Simulation summary

Compound & Space group & System & Method & Remark & Result \\
\hline
tetragonal TlInSe2 & I4/mcm & temperature: 300 & self-consistent phonons (a learned potential corrected by r2SCAN+rVV10, on DFT's structure as the potential relaxed it when warm) & - & SCPH vibrational entropy S_vib at 300 K (r2SCAN-corrected potential) 191.2 J/(mol K); lowest temperature of dynamical stability from SCPH with an r2SCAN-corrected MLIP 0.0 K; degree of anharmonicity σ at 300 K from SCPH with a machine-learned potential corrected to r2SCAN, neglecting zero-point vibrations 0.25 \\
amorphous K₂O-doped SiO₂ (6.4 mol% K₂O) & - & - & r2SCAN+rVV10 & a learned potential made the glass; the cells have voids & vibrational entropy S_vib at 300 K 1.89 k_B per atom; zero-point energy (ZPE) 100 meV atom⁻¹ \\
BaNiTe₃ & P2₁/m, no. 11 & - & PET-MAD, harmonic, on a structure that the potential relaxed and DFT didn't & - & ω_upper/ω_lower of the lowest phonon gap (MLIP, 1 if none) 1.34; ZPE (MLIP) 20.3 meV atom⁻¹; MLIP vibrational entropy S_vib at 298 K 224.0 J/(mol K) \\
CaZrTiIr₂ & I4̄m2, no. 119 & - & DFT (r2SCAN) & - & E_above_hull 44 meV atom⁻¹; cohesive energy (E_coh) 6.10 eV per atom; DOS at the Fermi level 0.76 per eV per atom; unenhanced Sommerfeld coefficient γ 9.00 mJ/(mol K²); density ρ 8.94 g/cm^3; formation energy with SOC -0.752 eV per atom \\
Mn5Si3-type Ti₅Si₃ & - & - & r2SCAN+DMFT at 600 K with a fixed double counting & - & relative DMFT spectral weight of the magnetic ions at the poorer gap edge (taken as 0 for no gap or a gap set by a wide band) 0.00 %; electronic heat capacity coefficient by DMFT 10.96 mJ/(mol K²) \\
η-carbide-type Ti₃Zn₃O & - & - & DFT (r2SCAN) & - & vibrational entropy at 50 K 9.8 J/(mol K); vibrational entropy at 100 K 47.6 J/(mol K); vibrational entropy at 200 K 125.3 J/(mol K); vibrational entropy at 298 K 184.1 J/(mol K); vibrational entropy at 600 K 298.2 J/(mol K); vibrational entropy at 1000 K 385.7 J/(mol K) \\
BaMg₉Pt₂ & I4₁/amd, no. 141 & - & DFT (r2SCAN) & - & E_above_hull 23 meV atom⁻¹; cohesive energy (E_coh) 2.82 eV per atom; DOS at the Fermi level 0.60 per eV per atom; unenhanced Sommerfeld coefficient γ 17.0 mJ/(mol K²); density ρ 4.62 g/cm^3; formation energy with SOC -0.410 eV per atom \\
LaMgCu & Pmma & - & DFT (r2SCAN) & - & E_above_hull 17 meV atom⁻¹; cohesive energy (E_coh) 3.33 eV per atom; DOS at the Fermi level 0.90 per eV per atom; unenhanced Sommerfeld coefficient γ 6.39 mJ/(mol K²); density ρ 5.19 g/cm^3 \\